Simulation summary

At the PBEsol level, PdZr2Ge2 in P4/mbm shows a volume of the conventional unit cell of 174.6 Å³, a number of formula units Z of 2 and a volume per atom of 17.46 Å³.
At the PBEsol level, BeLiAgS2 in I-4m2 shows a conventional cell volume of 149.4 Å³ and a number of formula units Z of 2.
At the r2SCAN level, Sr2BiScO6 in P21/c shows a cell volume V of 276.2 Å³ and a number of atoms in the cell of 20.
According to PBE, Zn5Cu4Ni in P4/mmm has a unit-cell volume of 129.0 Å³ and a number of atoms in the cell of 10.